DFT results

1. Al3GaPAs3 [Pmm2, no. 25]: hybrid DFT (HSE06) lattice constant a 3.982 Å, lattice constant b 7.966 Å, lattice constant c 5.622 Å, density 3.784 g/cm³, mean distance to the nearest neighbour 2.417 Å, mean distance from Al to its 4 nearest neighbours 2.441 Å
2. Li2Ni3P4O14 [P21/c, no. 14]: hybrid DFT (HSE06) sizes of the largest moments within atomic spheres (Ni) 1.75 μB
3. chromium titanium oxide Cr7TiO12 [P1, no. 1]: r²SCAN+U nearest neighbours (Cr–O) 1.95 Å, nearest neighbours (Ti–O) 1.95 Å
4. Ti5Co4Ag [P4/mmm]: DFT (r2SCAN) unscreened plasma energy of free electrons 3.53 eV, least unscreened plasma energy over polarisations 2.86 eV, lowest plasmon 14.69 eV, sunlight absorbed by an opaque piece 47 %, daylight through a 10 nm film 25 %, width of hyperbolic range 0.00 eV
5. SnZn3Co2MgSi [P3m1, no. 156], superlattice with 2/2 periodicity: DFT-PBEsol volume 15 Å³/atom
6. Cd2SeTe [I-42d, no. 122]: DFT (r2SCAN) volume 32 Å³/atom
7. Al/SiGe(110) stack: r²SCAN with HSE06 band edges electron barrier 0.813 eV, hole barrier 0.222 eV
8. PdS2O7 [P21/c, no. 14]: DFT (r2SCAN) net moment 0.0 μB/atom
9. Na2Ga2OSe3 [C2]: hybrid DFT (HSE06) lowest optical phonon at the zone centre (negative if imaginary) 63.53 cm⁻¹
10. Cu9SbAs2S12 [I-42m], electrons: HSE06 with spin–orbit coupling highest power factor over relaxation time (with a coefficient of at least 100 microvolt per K, 300 K) 5.0 ×10¹⁰ W/(m K² s)
11. iron titanium sulfide FeTi4S8 [C2/m, no. 12]: DFT (r2SCAN) mean Bader charge (Fe) 1.07 e, mean Bader charge (Ti) 1.79 e, mean Bader charge (S) -1.03 e
12. BaSrSiO4 [P212121]: DFT (r2SCAN) rms displacement along one axis at 0 K (Ba) 0.036 Å, rms displacement along one axis at 0 K (Sr) 0.040 Å, rms displacement along one axis at 0 K (Si) 0.041 Å, rms displacement along one axis at 0 K (O) 0.062 Å
13. InGaZnO4 [P2/m], N on O's site next to W on In's site, an ordered alloy: hybrid DFT (HSE06) transition level above valence band (+2/+1) 2.45 eV, transition level below conduction band (+2/+1) 0.53 eV
14. YbCoH4 [Cmcm]: hybrid DFT (HSE06) calculated band gap 0.0 eV
15. copper silicide Cu2Si [P-62m, no. 189]: DFT-PBEsol bulk modulus 155 GPa
16. yttrium palladium arsenide Y2Pd6As3 [P-62m, no. 189]: DFT (r2SCAN) nearest neighbours (Pd–As) 2.41 Å, nearest neighbours (Y–Pd) 3.00 Å
17. Pt-Cu-Ga compound Pt2Cu3Ga [Pmm2, no. 25]: DFT (r2SCAN) interband ε2 (3 eV) 10, interband ε2 (5 eV) 6.5
18. Pd-Au compound PdAu [P2/m, no. 10]: DFT (r2SCAN) colour CIELAB (L*) 80, colour CIELAB (a*) 1, colour CIELAB (b*) 5, colour CIELAB (C*) 5
19. lithium iron bromide LiFe2Br6 [C2/c, no. 15]: hybrid DFT (HSE06) calculated band gap 2.0 eV
20. NdI3O9 [P21/c, no. 14], Hf substituting for Nd (Hf_Nd): r²SCAN with HSE06 band edges emission width at 300 K (hole capture at charge -1) 0.62 eV
21. HgCd3S2Se2 [R3m, no. 160], +0.8% (11-20) biaxial strain: DFT (r2SCAN) volume 28 Å³/atom
22. Ba-Pd-Au compound BaPd3Au2 [P6/mmm, no. 191]: DFT-PBEsol elastic constant C33 227.7 GPa, elastic constant C44 50.47 GPa, Drude plasma energy (mean over directions) 3.799 eV, Drude plasma energy (in the basal plane) 3.118 eV, Drude plasma energy (along c) 4.885 eV, resistivity times mean free path, ρλ (mean over directions) 17.80 10⁻¹⁶ Ω m²
23. barium calcium cadmium telluride BaCaCdTe3 [Cmcm, no. 63]: DFT-PBEsol mean electron mass 0.44 m_e
24. InGaAl2Sb2As2 [Cm], +3.6% uniaxial strain along [010]: DFT-PBEsol lowest optical phonon at the zone centre (negative if imaginary) 38.36 cm⁻¹